Simulation summary

Calculations on the O–Zn complex (O_P–Zn_Ga) in GaP with DFT-HSE06 (remark: shallow levels aren't counted) yield a highest stable charge state of 0 e and a most negative stable charge state of -2 e. Calculations on the Cl–vacancy complex (Cl_O–Vac_Cu) in cuprite Cu₂O with DFT-HSE06 (remark: shallow levels aren't counted) yield a highest stable charge state of 0 e and a most negative stable charge state of -1 e. Calculations on the Mg–vacancy complex (Mg_Zn–Vac_In) in InGaZnO₄ (P2/m, monoclinic) (ordered alloy) with DFT-HSE06 (remark: the host may rearrange around Mg_Zn–v_In(0); Mg_Zn–v_In can rearrange into a lower defect; shallow levels aren't counted) yield a highest stable charge state of 0 e. Calculations on O on C's site next to P on Si's site in 3C-SiC (F-43m) with DFT-HSE06 (remark: shallow levels aren't counted) yield a highest stable charge state of 3 e and a most negative stable charge state of 1 e.